First-principles data

r²SCAN with hybrid band edges gives a film of a-Si₀.₇Ti₀.₃O₂ on GaN (remark: a learned potential made the glass) a hole barrier height of 2.416 eV.

r²SCAN gives Al₃Ga₅ (C2/m, monoclinic) an absorption cross section per unit volume of a small sphere in water from 400 to 700 nm of 1.5 μm²/μm³ and an absorption cross section per unit volume of a small sphere in water from 700 to 1350 nm of 0.51 μm²/μm³.